Calculated properties

vanadium arsenide (V5As) in Cmmm, orthorhombic by r²SCAN => magnetic transition temperature from mean-field theory (MFT) 86 K, Weiss temperature 86 K, total magnon bandwidth W_mag 223 meV
Hf2Cu2PbSiAs2 in P-4m2 by PET-OMat-S (machine-learned potential) => bulk elastic modulus 118 GPa
yttrium magnesium aluminum boride (YMgAlB6) in Pmma, orthorhombic, (0 1 0) surface plane by r²SCAN => E_vac − E_F 2.80 eV
BaLaZn2In2 in P-3m1 by MACE-MPA-0 (machine-learned potential) => atomic volume 29.0 Å³/atom
CaGe4O9 in C2, monoclinic by r²SCAN => rigidity modulus 55 GPa, Young's modulus 145 GPa
P63/mmc MoS2(0001) grown on P-62m CaAgP(10-10) by r²SCAN+rVV10 => ideal work of separation (W_sep) 0.689 J/m^2, shortest interatomic distance across the interface 2.51 Å
Ca-La-Au compound CaLa5Au6 in Immm, orthorhombic by r²SCAN => absorption cross section per unit volume of a small sphere in water from 400 to 700 nm 36 μm²/μm³, absorption cross section per unit volume of a small sphere in water from 700 to 1350 nm 6.9 μm²/μm³
C6H7BrN2O2 in Fdd2 by r²SCAN+rVV10 => effective electron mass in the c direction 3.1 m₀, electron effective mass m_e* along the b direction 15 m₀
SrMg4Pd2 in P42/mnm by r²SCAN => absorption cross section per unit volume of a small sphere in water from 400 to 700 nm 27 μm²/μm³, absorption cross section per unit volume of a small sphere in water from 700 to 1350 nm 3.8 μm²/μm³
magnesium technetium nitride (Mg2TcN3) in P-1, triclinic by r²SCAN => V_zz at the Tc nucleus -7.59 ×10²¹ V/m², Tc quadrupolar asymmetry parameter η_Q 0.28, magnitude of C_Q(Tc) 23.7 MHz, frequency of the uppermost Tc NQR line 3.92 MHz
ScCo2Sn in Fm-3m by r²SCAN => magnetization M 0.00 μ_B/atom [experiment: saturation moment per atom 0.255 μB (at 4.2 or 5 K)]
zinc oxide (ZnO2) in Pa-3, cubic, biaxial ε_∥ = -1.5%, (001) plane by GGA-PBEsol => ε_s 10.4
Hf-Zr-Ag compound Hf2ZrAg in P4/mmm, tetragonal by r²SCAN => absorption cross section per unit volume of a small sphere in water from 400 to 700 nm 15 μm²/μm³, absorption cross section per unit volume of a small sphere in water from 700 to 1350 nm 4.3 μm²/μm³
hexagonal CsVCl3(10-10) surface in P63/mmc, hexagonal, slab thickness = 12.4 Å by HSE (remark: not the ground state) => mean nearest-neighbour distance 2.712 Å, vertical distance between the film's topmost and bottommost nuclei 10.29 Å, shortest interatomic distance 2.484 Å
EuBrCl2 in Pm, monoclinic by r²SCAN+rVV10 => density of states at the Fermi energy 0.58 per eV per atom
HoAl3(BO3)4 in R32, rhombohedral, V_Ho center by r²SCAN with HSE06 band edges => non-4f unpaired-electron count for net charge -2 1, non-4f unpaired-electron count for net charge -3 0.00